Computed values

Formula	Symmetry	Functional	rms electron speed at E_F [×10⁶ m/s]	Electron–phonon coupling-weighted log-average phonon energy ħω_log [meV]	Root-mean-square phonon energy ħω_2 weighted by electron–phonon coupling [meV]	Electron-phonon coupling constant λ times mean square phonon energy [meV²]	Median phonon energy weighted by α²F(ω)/ω [meV]	Maximum phonon energy [meV]
Ta2Te3	C2/m	r2SCAN	0.29	9.0	12	66	9.0	27